Computed values

Crystal; Symmetry; Theory; Mean interband ε2 from 800 to 2500 nm
TiNb2P; Cmcm; DFT (r2SCAN); 38
Zr3NiPt2Ga2Al; Amm2; DFT (r2SCAN); 26